Simulation summary

Rb<sub>4</sub>AgAuP<sub>2</sub> (C2/m, #12); r2SCAN+rVV10; electron effective mass for density of states calculations: 0.42 m_0; 300 K effective density of conduction-band states N<sub>C</sub>: 6.8e+18 cm^-3; gap to the next-higher conduction band: 0.54 eV; hole mass: 2.6 m_0; m<sub>h</sub>* (DOS): 2.3 m_0; effective valence band density of states (300 K): 8.7e+19 cm^-3
CaLaY (I4mm, #107); r²SCAN; calcium 3d density of states at the Fermi energy per eV per calcium atom: 0.62; lanthanum 5d density of states at the Fermi energy per eV per lanthanum atom: 0.93; lanthanum 4f density of states at the Fermi energy per eV per lanthanum atom: 0.077; yttrium 4d density of states at the Fermi energy per eV per yttrium atom: 0.98
K2PoCl8 (C2/m); HSE; theoretical smallest direct gap: 4.11 eV; theoretical fundamental gap including spin–orbit effects: 3.18 eV; theoretical lowest direct bandgap including spin-orbit interaction: 3.21 eV
Ag<sub>2</sub>TeS<sub>3</sub>(100) surface (Cmc2<sub>1</sub>, #36), S-terminated, with Ag beneath, from the bulk band edges; r2SCAN+rVV10; surface ionization potential: 5.7 eV
Al<sub>2</sub>NP (Pmn2<sub>1</sub>, #31), +3% (001) biaxial strain, out-of-plane dimension fixed; TPSS; theoretical smallest direct gap: 0.193 eV
Ca<sub>6</sub>CeTe<sub>8</sub> (Fm-3m, #225); r2SCAN+rVV10; electron occupation of the 5d subshell per cerium atom: 2.2; electron occupation of the 4f subshell per cerium atom: 1.0; mean energy of the filled cerium 4f states measured from the valence band edge: -0.48 eV; electron occupation of the 5s subshell per tellurium atom: 1.8; mean energy of the filled tellurium 5s states measured from the valence band edge: -9.90 eV; electron occupation of the 5p subshell per tellurium atom: 5.1
Hf2Zr4Ni5Ru (I4mm); r²SCAN; calculated density: 9.450 g cm⁻³; ⟨d<sub>NN</sub>⟩: 2.724 Å; cell parameter a: 4.502 Å; c: 19.36 Å; Ru–neighbour distance averaged over the 8 closest atoms: 2.779 Å; Ni–neighbour distance averaged over the 8 closest atoms: 2.769 Å
C8H12Li2N2O13 (P21/m); HSE; theoretical band gap: 4.1 eV
CdHgZn<sub>2</sub>S<sub>4</sub> (Amm2, #38); r²SCAN (remark: without LO-TO splitting); highest Γ-point phonon frequency: 315 cm⁻¹
CdTe/CdSe on CdSe0.5Te0.5(001); HSE06 with spin–orbit coupling; CBO (CdSe relative to CdTe): -0.668 eV; VBO (CdTe relative to CdSe): 0.678 eV; theoretical E<sub>g</sub>(CdTe): 1.23 eV; theoretical E<sub>g</sub>(CdSe): 1.24 eV
CdMnO2Cl (P21/m); r2SCAN+U; electron occupation of the 3p subshell per chlorine atom: 5.7; mean energy of the filled chlorine 3p states measured from the valence band edge: -2.48 eV
BaPm<sub>2</sub>PtO<sub>5</sub> (P4/mbm, #127); r²SCAN (remark: 4f levels left out); E above hull: 0.0 meV atom⁻¹; calculated density: 8.69 g cm⁻³; DFT+SOC formation energy: -2.886 eV atom⁻¹
TaAl (P-6m2, #187); DFT-LDA (remark: without LO-TO splitting); highest Γ-point phonon frequency: 338 cm⁻¹
anti-bixbyite Mg<sub>3</sub>N<sub>2</sub>, at 300 kelvin; r²SCAN; 100 × F<sub>cubic</sub>/F<sub>harmonic</sub> at classical thermal displacements: 14; percentage contribution of four-phonon processes to the scattering of heat-carrying phonons: 2; wave-like tunneling share of κ<sub>L</sub> in percent: 7
La<sub>2</sub>NiAl<sub>10</sub> (I4/mmm, #139); r²SCAN; unscreened Drude plasma energy: 3.35 eV; minimum unscreened plasma energy over polarizations: 2.32 eV; lowest-energy plasmon: 14.11 eV; −ε<sub>1</sub>/ε<sub>2</sub> at 633 nm: 0.11; opaque-surface solar absorptance α<sub>sol</sub>: 38 %; daylight transmission at 10 nm thickness: 17 %
Ni<sub>4</sub>Pd (I4/m, #87), double counting: fixed, bands: pbesol, kelvin: 600; PBEsol+DMFT at 600 K with a fixed double counting; DMFT magnetic-ion character of the band-edge states (lesser of the two edge values, 0 if there is no gap or a broad band defines it): 0.00 %